Computed values

| crystal | space group | functional | cell volume (Z = 4) [Å³] |
|---|---|---|---|
| orthorhombic Ga3Rh2Sc | Cmcm, orthorhombic | r2SCAN | 391.4 |